Calculated properties

Within r²SCAN+rVV10, trigonal Zn2MnTe3 (P3m1, no. 156) is found to have a bulk modulus of 48 GPa. tetragonal Fr2PoBr4Cl2 (I4/mmm, no. 139) was studied in r²SCAN shifted to the HSE06 gap + spin-orbit coupling, where its refractive index extrapolated to infinite wavelength equals 2.11, its high-frequency dielectric constant equals 4.46, its RI at 589 nm equals 2.33, its Δn (long-wavelength limit) equals 0.153, its birefringence Δn at 589 nm equals 0.279 and its absorption threshold for vertical transitions at α = 1 μm⁻¹ equals 2.71 eV. Na2NiH6 (Fm-3m) was studied in r²SCAN, where its conduction-band Fröhlich electron–phonon coupling constant equals 2.39, its electron polaron binding energy equals 101 meV, its electron polaron mass equals 0.85 m0, its Frohlich coupling strength for holes equals 4.28 and its E_b (hole polaron) equals 186 meV. Within r²SCAN+U, monoclinic Na3LiPu2O6 (C2/m, no. 12) is found to have a mean Na Bader volume of 8.4 Å^3, a mean Li Bader volume of 3.7 Å^3, a mean Pu Bader volume of 16.1 Å^3 and a mean O Bader volume of 16.8 Å^3. Within r²SCAN+rVV10, amorphous Si–Ca–Al–O–N (26.8 at.% Si, 9.5 at.% Ca, 6.9 at.% Al, 23.3 at.% O and 33.5 at.% N) (remark: a learned potential made the glass) is found to have a mass density of 2.936 g/cm^3, a modulus of elasticity in tension of 139.386 GPa, an average coordination number of the cations of 4.487, an average bond length d_avg of 1.953 Å and a formation energy per atom of -1.978 eV atom⁻¹. monoclinic La2Mg3Ni2In (Cm, no. 8) was studied in r²SCAN, where its reflectance at 450 nm equals 58 %, its reflectance at 550 nm equals 59 %, its reflectance at 633 nm equals 58 % and its reflectance at 650 nm equals 58 %. F on S's site in Cu2CdGeTe2S2 (C2) was studied in HSE, where its transition level (+1/-1) above E_v equals 0.73 eV and its transition level (+1/-1) below E_c equals 0.32 eV. A germanium antisite on the cadmium site in wurtzite-derived CdGeN2 (in equilibrium with the phases into which the crystal would decompose) was studied in r²SCAN with HSE06 band edges (remark: further charges may be stable), where its ΔE_f(q = +2) with the Fermi energy at the VBM equals -2.77 eV and its ΔE_f(q = 0) with the Fermi energy at the VBM equals 1.67 eV. Within r²SCAN, Y6Ag16Al7 (Fm-3m) is found to have an electron count per formula unit in the interstitial region of 0.03. Within r²SCAN, orthorhombic CeMnAl2 (Cmcm, no. 63) is found to have a minimum cerium–manganese bond distance d_min of 2.08 Å and a minimum manganese–aluminum bond distance d_min of 2.63 Å. Within r²SCAN shifted to the HSE06 gap, AmZrF6 (Cmme) is found to have a refractive index extrapolated to infinite wavelength of 1.81, a high-frequency dielectric constant of 3.27, a RI at 589 nm of 2.19, a Δn (long-wavelength limit) of 0.022, a birefringence Δn at 589 nm of 0.097 and an absorption threshold for vertical transitions at α = 1 μm⁻¹ of 2.17 eV. The carbon vacancy in triclinic C15H13ClN2O2S (P-1, no. 2) (site 2i at 0.24 0.99 0.43) was studied in DD-RSH-CAM (remark: further charges may be stable), where its transition level (+2/0) above E_v equals 0.02 eV and its transition level (+2/0) below E_c equals 4.49 eV. tetragonal RhNi3Zn4 (P4/mmm, no. 123) was studied in PBEsol+SOC, where its DOS within ~0.2 eV of E_F equals 0.317 states/eV per atom. Within r²SCAN, tetragonal CaGa2SiN4 (I-42m, no. 121) (at 6 GPa) is found to have a static ε_r of 11.1. monoclinic AgCrHfS4 (P2/m, no. 10) was studied in r²SCAN shifted to the HSE06 gap, where its refractive index extrapolated to infinite wavelength equals 2.92, its high-frequency dielectric constant equals 8.53, its RI at 589 nm equals 3.52, its Δn (long-wavelength limit) equals 0.209, its birefringence Δn at 589 nm equals 0.460 and its absorption threshold for vertical transitions at α = 1 μm⁻¹ equals 1.78 eV. RbTlO2 (R-3m) was studied in r²SCAN, where its DOS effective mass m_d* of the conduction band equals 0.31 m0, its effective density of states at the conduction band edge at room temperature equals 4.3e+18 cm⁻³, its E_CB2 − E_CB1 equals 4.23 eV, its effective mass of holes equals 2.0 m0, its valence band DOS mass equals 7.9 m0 and its valence-band effective DOS at room temperature equals 5.6e+20 cm⁻³. Within r²SCAN+U, rhombohedral TiV2MoO6 (R3, no. 146) is found to have an average on-site IFC (Ti) of 279 N/m, an average on-site IFC (V) of 252 N/m, an average on-site IFC (Mo) of 344 N/m and an average on-site IFC (O) of 197 N/m. Within r²SCAN+rVV10, hexagonal LaZn5 (10-10) grown on cubic TiN (100) is found to have a work of separation (WoS) of 1.49 J/m^2, a smallest cross-interface atomic separation of 1.99 Å and a contact potential V_c of 1.32 eV. Within r²SCAN, GdFe6Ga6 (Immm) is found to have a nearest-neighbour spacing d(Fe–Fe) of 2.50 Å, a minimum iron–gallium bond distance d_min of 2.54 Å and a minimum gadolinium–gallium bond distance d_min of 2.88 Å. Within r²SCAN, the (011) surface of Ti2VIr (Ama2) (ending in half a plane of Ti over TiVIr and, on the other side, ending in half a plane of Ti over Ti2Ir) is found to have an average surface formation energy of 2.55 J/m^2 and an average tensile surface stress (τ_11 + τ_22)/2 of 1.3 N/m. orthorhombic SiSeS (Ima2, no. 46) was studied in r²SCAN+rVV10, where its average vibrational frequency of the silicon atoms equals 381 cm⁻¹, its average vibrational frequency of the selenium atoms equals 141 cm⁻¹ and its average vibrational frequency of the sulfur atoms equals 257 cm⁻¹. Within PET-OMAD-S (machine-learned potential), MgHfIrTl (F-43m) is found to have an enthalpy of formation of -0.18 eV atom⁻¹. K2Hg2Te2S (C2/m) was studied in r²SCAN+rVV10 shifted to the HSE06 gap, where its theoretical absorption threshold measured from the band-gap energy equals 0.24 eV, its absorption threshold for vertical transitions at α = 10 μm⁻¹ equals 1.79 eV, its optical absorption coefficient for vertical transitions at a wavelength of 589 nm equals 17 per μm and its ideal solar conversion efficiency of a 0.5 micron thick PV cell without phonon-assisted absorption equals 25.3 %. orthorhombic Sr2RhPdBi2 (Ibam, no. 72) was studied in r²SCAN+rVV10, where its theoretical SOC-corrected band gap equals 0.00 eV. Li4FeSiO6 (C2) was studied in r²SCAN+U, where its volume equals 7.8 Å^3/atom. tetragonal FeNiPt2 (P4/mmm, no. 123) was studied in r²SCAN, where its color coordinate L* equals 84, its CIELAB a* (+ red, − green) equals 1, its CIELAB b* equals -4 and its CIELAB chroma equals 4. orthorhombic KCe2Se4 (Imma, no. 74) was studied in HSE, where its theoretical minimum direct energy gap equals 1.70 eV. Within r²SCAN+rVV10, monoclinic C8H6CdClN3O3S (P2_1, no. 4) is found to have a bulk modulus of 27 GPa. orthorhombic CaPd2Sb (Pnma, no. 62) was studied in r²SCAN, where its Pd NQCC (absolute value) equals 91.8 MHz, its highest zero-field quadrupole resonance frequency of the Pd nuclei equals 24.4 MHz, its electric field gradient V_zz at Sb equals 14.5 ×10²¹ V/m², its Sb quadrupolar asymmetry parameter η_Q equals 0.29, its Sb NQCC (absolute value) equals 190 MHz and its highest zero-field quadrupole resonance frequency of the Sb nuclei equals 56.0 MHz. triclinic Pb4Sb6S13 (P1, no. 1) (at 1.5 GPa) was studied in r²SCAN+rVV10, where its reciprocal of the direction-averaged inverse hole effective mass equals 1.086 m0. tetragonal Ti4MnAl3 (P4/mmm, no. 123) was studied in r²SCAN, where its optical dielectric constant (real part, 633 nm) equals 4.8 and its absorptive part ε_2 of the complex permittivity for 633 nm light equals 22. Within r²SCAN, RhPdSi2 (Pmc21) is found to have a resistivity–mean free path product along the worst axis of 38.9 ×10⁻¹⁶ Ω m².